We ran HSE06 + spin-orbit coupling on electrons in Ge2S3 [Pnma] and found that its maximum S²σ/τ at 300 K is 21 ×10¹⁰ W/(m K² s), its maximum S²σ/τ at 600 K is 43 ×10¹⁰ W/(m K² s) and its maximum S²σ/τ at 900 K is 59 ×10¹⁰ W/(m K² s).